Computed values

Q: What does r2SCAN give for Mg₃Rh₄Ge (space group P4/mmm, tetragonal) (remark: metallic, and in good metals electrons carry most of the heat)?
A: The bulk/shear modulus ratio is 1.83, the longitudinal elastic wave velocity (v_l) is 5.68 km/s, the transverse sound velocity is 3.20 km/s, the Debye velocity is 3.56 km/s, the Θ_D is 437 K and the glass limit of κ_lat is 1.1 W/(m·K).